Simulation summary

When Na(NH3)2NH2 [C2221] is calculated with r2SCAN+rVV10, the energy above hull is 1 meV/atom, the cohesive energy is 3.24 eV/atom and the density is 1.30 g/cm³. We ran r2SCAN+rVV10 on Rb2Ac2USe6 [C2/m, monoclinic] and found that its energy above hull is 60 meV/atom, its cohesive energy is 4.77 eV/atom, its density is 5.43 g/cm³ and its formation energy with spin-orbit coupling is -1.904 eV/atom.